First-principles data

## monoclinic AgC3O5N5 [No. 14]
r2SCAN results
number of electrons in occupied 2p states per N atom: 2.5
centre of gravity of the occupied N 2p states with respect to the top of the valence band: -5.77 eV

## cubic ScBa2GeO6 [No. 225]
r2SCAN results
V/N: 13.2 Å^3/atom

## amorphous tin-oxygen (33.3 at.% Sn and 66.7 at.% O), point defect V_Sn
HSE06 results
remark: this method missed its lab check; a learned potential made the glass; only 2 of 6 sites gave a value
trap level σ over sites (vertical transition -3 → -2, energies from Ev): 0.20 eV

## monoclinic PuLaNa2O6 [No. 14]
r²SCAN shifted to the HSE06 gap results
photon energy at which the direct absorption coefficient reaches 1 μm⁻¹: 3.42 eV
computed excess of the optical onset over the energy gap: 0.10 eV
photon energy at which the direct absorption coefficient reaches 10 μm⁻¹: 3.51 eV
linear absorption coefficient (direct transitions, 589 nm): 0.00 per μm
limiting efficiency of a 0.5-micrometre-thick solar cell based on the direct absorption spectrum: 1.6 %

## SrInF5 [C2/c]
r2SCAN results
√⟨u_a²⟩ of Sr at 298 K: 0.082 Å
root-mean-square displacement of strontium atoms along b at 298 K: 0.086 Å
root mean square atomic displacement (Sr, ∥ c, 298 K): 0.099 Å
√⟨u_a²⟩ of In at 298 K: 0.077 Å
root-mean-square displacement of indium atoms along b at 298 K: 0.072 Å
root mean square atomic displacement (In, ∥ c, 298 K): 0.072 Å

## zincblende magnesium selenide, +2.4% biaxial strain in the (111) plane
LDA results
lowest Γ-point phonon frequency excluding acoustic modes (imaginary reported as negative): 266.6 1/cm
relative permittivity εr (electronic contribution, averaged over directions): 4.843
isotropically averaged refractive index n(λ → ∞): 2.201
birefringence Δn (ne − no): -0.007
experiment: unstrained MgSe (phase not stated): refractive index = 2.42 (at 589 nm); unstrained MgSe (rock-salt, Fm-3m): electronic permittivity = 5.95

## cubic sodium metaantimonate [No. 227]
r2SCAN results
n-type DOS effective mass: 0.31 m0
conduction band effective density of states Nc at 300 K: 4.3e+18 cm^-3
energy separation between the two lowest conduction bands: 2.47 eV
effective hole mass: 3.8 m0
density of states effective mass of holes: 14 m0
300 K effective density of valence-band states NV: 1.3e+21 cm^-3

## tetragonal Cu4BaSbAs2 [No. 123]
r2SCAN results
ε″ (interband, 3 eV): 7.8
ε″ (interband, 5 eV): 7.8

## Ca2Ga5Ge [Cmcm]
r2SCAN results
Ca 3d projected DOS at the Fermi level (states/eV per Ca atom): 0.24
Ga 4s projected DOS at the Fermi level (states/eV per Ga atom): 0.053
Ga 4p projected DOS at the Fermi level (states/eV per Ga atom): 0.21
Ge 4s projected DOS at the Fermi level (states/eV per Ge atom): 0.045
Ge 4p projected DOS at the Fermi level (states/eV per Ge atom): 0.21

## trigonal Ba7Tl3F23 [No. 147]
r2SCAN results
D_calc: 5.89 g/cm³
energy of cohesion: 4.64 eV/atom

## cubic ZrHf3BN3 [No. 221]
r2SCAN results
electric field gradient Vzz at N: 0.19 ×10²¹ V/m²
ηQ(N): 0.00
abs(CQ) for N: 0.096 MHz
maximum nitrogen nuclear quadrupole resonance (NQR) frequency: 0.072 MHz

## tetragonal Cu8CaP4 [No. 87]
r2SCAN results
electric field gradient Vzz at Ca: 0.17 ×10²¹ V/m²
ηQ(Ca): 0.00
abs(CQ) for Ca: 0.163 MHz
maximum calcium nuclear quadrupole resonance (NQR) frequency: 0.035 MHz
electric field gradient Vzz at P: 1.33 ×10²¹ V/m²
ηQ(P): 0.43

## rhombohedral PuKTeS [No. 160]
r²SCAN+rVV10 results
convex hull distance ΔE_hull: 30 meV/atom
energy of cohesion: 4.24 eV/atom
D_calc: 5.87 g/cm³
ΔEf with SOC: -1.662 eV/atom

## rhombohedral sodium metathioborate [No. 167], point defect Cl_S, site 18e at 0.24 0 0.25, in the growth that favours it most
r²SCAN with HSE06 band edges results
remark: further charges may be stable
formation energy with the Fermi level at midgap: 1.75 eV

## monoclinic BiHo2Na3O6 [No. 12]
r2SCAN results
energy separation ΔE to the next valence band: 1.01 eV

## V3Mo3Si2 [R32], (10-10) surface
r2SCAN results
vacuum work function: 4.14 eV